With HSE06, we obtain for Si-site Al (AlSi) in tetragonal Be2SnSiAs4 (I-4) a transition level above valence band (0/-1) of 0.03 eV and a transition level below conduction band (0/-1) of 1.28 eV.
Calculations on the S self-interstitial (S_i) in monoclinic Cu2SiS3 with HSE06 (remark: further charges may be stable) yield a transition level above valence band (0/-2) of 1.83 eV and a transition level below conduction band (0/-2) of 0.63 eV.
With r2SCAN+rVV10 with HSE06 band edges, we obtain for O-site N (N_O) in orthorhombic AgVO3·H2O (Pnma) (crystallographic site 4c, frac. coords. [0.12, 0.25, 0.95]) a transition level above valence band (0/-1) of 1.47 eV and a transition level below conduction band (0/-1) of 1.87 eV.
With HSE06, we obtain for Be on Al's site in Mg3Al14O24 (Cm) (site 2a at 0.67 0 0.67) (remark: further charges may be stable) a transition level above valence band (0/-1) of 1.06 eV and a transition level below conduction band (0/-1) of 5.37 eV.
Calculations on the Rh self-interstitial (Rh_i) in orthorhombic lanthanum rhodate with HSE06 yield a transition level above valence band (+1/0) of 0.98 eV and a transition level below conduction band (+1/0) of 1.15 eV.
With HSE06, we obtain for P-site C (CP) in monoclinic In3AsP2 (Cc) (position 4a, x/a = 0.38, y/b = 0.42, z/c = 0.13) a transition level above valence band (0/-1) of 0.03 eV and a transition level below conduction band (0/-1) of 1.04 eV.
With r2SCAN with HSE06 band edges, we obtain for Hf-site Al (AlHf) in monoclinic Ca3HfZr2N6 (C2/m) a transition level above valence band (+3/-1) of 0.24 eV and a transition level below conduction band (+3/-1) of 1.17 eV.
With HSE06, we obtain for S-site N (NS) in cubic ordered Mg0.75Zn0.25S (P-43m) a transition level above valence band (+3/+2) of 0.46 eV, a transition level below conduction band (+3/+2) of 3.64 eV, a transition level above valence band (0/-1) of 1.10 eV and a transition level below conduction band (0/-1) of 3.00 eV.
With HSE06, we obtain for a Se vacancy (VSe) in monoclinic BiRuSe (P21/c) a transition level above valence band (-1/-2) of 0.54 eV and a transition level below conduction band (-1/-2) of 0.41 eV.
Calculations on O-site C (CO) in B4 zinc oxide with DD-RSH-CAM yield a transition level above valence band (+4/+3) of 1.70 eV, a transition level below conduction band (+4/+3) of 2.23 eV, a transition level above valence band (+1/0) of 2.48 eV, a transition level below conduction band (+1/0) of 1.45 eV, a transition level above valence band (0/-1) of 3.37 eV and a transition level below conduction band (0/-1) of 0.55 eV.
With HSE06, we obtain for an In vacancy (VIn) in trigonal Ag2InAlO4 (P-3m1) a transition level above valence band (-1/-2) of 0.82 eV, a transition level below conduction band (-1/-2) of 1.23 eV, a transition level above valence band (-2/-3) of 1.20 eV and a transition level below conduction band (-2/-3) of 0.84 eV.
Calculations on the Se self-interstitial (Se_i) in zinc-blende magnesium selenide (F-43m) with HSE06 yield a transition level above valence band (+2/+1) of 0.38 eV, a transition level below conduction band (+2/+1) of 3.29 eV, a transition level above valence band (+1/0) of 0.61 eV, a transition level below conduction band (+1/0) of 3.05 eV, a transition level above valence band (0/-2) of 3.51 eV and a transition level below conduction band (0/-2) of 0.15 eV.
With DD-RSH-CAM, we obtain for Al-site Ti (TiAl) in B1 aluminum nitride a transition level above valence band (+1/0) of 2.67 eV, a transition level below conduction band (+1/0) of 4.11 eV, a transition level above valence band (0/-1) of 4.35 eV, a transition level below conduction band (0/-1) of 2.43 eV, a transition level above valence band (-1/-2) of 5.72 eV and a transition level below conduction band (-1/-2) of 1.06 eV.
Calculations on Mg-site Tm (TmMg) in trigonal magnesium antimonide (position 1a, x/a = 0, y/b = 0, z/c = 0) with r2SCAN+rVV10 with HSE06 band edges (remark: 4f levels left out) yield a transition level above valence band (+1/0) of 0.59 eV and a transition level below conduction band (+1/0) of 0.03 eV.
With DD-RSH-CAM, we obtain for a Te vacancy (VTe) in rhombohedral ordered Mg0.2Cd0.8Te (R3m) (position 3a, x/a = 0, y/b = 0, z/c = 0.55) (remark: further charges may be stable) a transition level above valence band (+2/0) of 1.19 eV, a transition level below conduction band (+2/0) of 1.04 eV, a transition level above valence band (0/-2) of 2.02 eV and a transition level below conduction band (0/-2) of 0.21 eV.
With r2SCAN+rVV10 with HSE06 band edges, we obtain for the Y self-interstitial (Y_i) in monoclinic YScSe3 (C2/m) (remark: further charges may be stable) a transition level above valence band (+3/+2) of 1.30 eV and a transition level below conduction band (+3/+2) of 0.14 eV.